Computed values

- Lu6RuO12 [R-3, no. 148], absolute temperature 600 K: r2SCAN meta-GGA median free path (heat carriers) 15 nm, median speed (heat carriers) 2.5 km/s, median lifetime (heat carriers) 4.2 ps
- NbV3O8 [Cm, no. 8], absolute temperature 600 K: r2SCAN+U median free path (heat carriers) 14 nm, median speed (heat carriers) 3.5 km/s, median lifetime (heat carriers) 3.6 ps
- ZnBeTe2 [I-42d, no. 122], absolute temperature 300 K: r2SCAN+rVV10 median free path (heat carriers) 200 nm, median speed (heat carriers) 2.2 km/s, median lifetime (heat carriers) 93 ps
- Bi2CuIrO8 [Cmmm, no. 65], absolute temperature 600 K: r2SCAN meta-GGA median free path (heat carriers) 11 nm, median speed (heat carriers) 2.7 km/s, median lifetime (heat carriers) 3.7 ps
- BaGaAlS4 [P4/nbm], at 300 K: r2SCAN+rVV10 median free path (heat carriers) 17 nm, median speed (heat carriers) 2.4 km/s, median lifetime (heat carriers) 8.3 ps
- SnGeO3 [R-3, no. 148], absolute temperature 600 K: r2SCAN+rVV10 median free path (heat carriers) 86 nm, median speed (heat carriers) 3.1 km/s, median lifetime (heat carriers) 24 ps
- RhSeF [P3m1, no. 156], absolute temperature 300 K: r2SCAN+rVV10 median free path (heat carriers) 40 nm, median speed (heat carriers) 2.8 km/s, median lifetime (heat carriers) 12 ps
- YBiNi2O6 [R3, no. 146], absolute temperature 600 K: r2SCAN+U median free path (heat carriers) 30 nm, median speed (heat carriers) 2.9 km/s, median lifetime (heat carriers) 9.1 ps
- BaGa2GeSe6 [P1, no. 1], absolute temperature 600 K: r2SCAN+rVV10 median free path (heat carriers) 6.9 nm, median speed (heat carriers) 1.8 km/s, median lifetime (heat carriers) 3.4 ps
- Bi2NiMnO6 [C2/c, no. 15], absolute temperature 300 K: r2SCAN+U median free path (heat carriers) 23 nm, median speed (heat carriers) 2.4 km/s, median lifetime (heat carriers) 11 ps
- Ba2GeS3F2 [Pnma, no. 62], absolute temperature 300 K: r2SCAN meta-GGA median free path (heat carriers) 46 nm, median speed (heat carriers) 2.2 km/s, median lifetime (heat carriers) 16 ps
- CaBiSbO6 [P-31c], at 300 K: r2SCAN meta-GGA median free path (heat carriers) 40 nm, median speed (heat carriers) 2.6 km/s, median lifetime (heat carriers) 16 ps
- Ba3Ga3TaSi2O14 [P321, no. 150], absolute temperature 300 K: r2SCAN meta-GGA median free path (heat carriers) 47 nm, median speed (heat carriers) 2.6 km/s, median lifetime (heat carriers) 14 ps
- Sr5Cr2N6 [C2/c, no. 15], absolute temperature 600 K: r2SCAN meta-GGA median free path (heat carriers) 1.8 nm, median speed (heat carriers) 1.7 km/s, median lifetime (heat carriers) 1.3 ps
- Zn2SnS4 [I-42m], at 300 K: r2SCAN meta-GGA median free path (heat carriers) 150 nm, median speed (heat carriers) 2.4 km/s, median lifetime (heat carriers) 58 ps
- Sm2US5 [Pnma], at 300 K: r2SCAN meta-GGA median free path (heat carriers) 41 nm, median speed (heat carriers) 2.3 km/s, median lifetime (heat carriers) 15 ps